* AgZn2 (space group Cm): r²SCAN unit cell volume 181.9 Å³, number of atoms in the cell 12
* MgZnSi2O6 (space group Cm): PBEsol volume of the conventional unit cell 203.8 Å³, number of formula units Z 2
* Fe5Li4Sb3O16 (space group Cm): r2SCAN+U unit-cell volume (Z = 2) 617.1 Å³, volume per atom 11.02 Å³
* RbAuH2S2 (space group Pm): r²SCAN unit cell volume (Z = 1) 131.9 Å³
* Sc8C5 (space group C2/m): r²SCAN cell volume 423.3 Å³, number of formula units Z 2, volume per atom 16.28 Å³
* 2H beta-GaSe: PBE+D3(BJ) cell volume 196.2 Å³, number of atoms in the cell 8, volume per atom 24.53 Å³
* BiLa4Sb2Se (space group P2/m): r2SCAN+rVV10 cell volume (Z = 1) 268.3 Å³, volume per atom 33.54 Å³
* La2SbI2 (space group P-3m1): r2SCAN+rVV10 volume of the conventional unit cell 196.5 Å³, number of formula units Z 1
* NbInSr2O6 (space group P4/mmm): PBEsol volume of the conventional unit cell 136.6 Å³, number of formula units Z 1, volume per atom 13.66 Å³
* AlLaCaGeO6 (space group R3): r²SCAN unit cell volume (hexagonal axes) 320.7 Å³, number of formula units Z 3
* SnInSb (space group F-43m): HSE06 unit cell volume 388.2 Å³, number of formula units Z 4
* CrAlO4 (space group Cmcm): r2SCAN+U unit cell volume (Z = 4) 257.5 Å³
* CsRbH2 (space group P4/mmm): PBEsol conventional cell volume 114.5 Å³, number of formula units Z 1
* ReZrS2Te2 (space group P-6m2): PBE+D3(BJ) volume of the unit cell 133.8 Å³, number of atoms in the cell 6, volume per atom 22.31 Å³
* LiBH4 (space group P213): r²SCAN unit-cell volume 192.7 Å³, number of formula units Z 4, volume per atom 8.030 Å³
* D022 TiAl3 (space group I4/mmm): r²SCAN volume of the unit cell (Z = 2) 125.0 Å³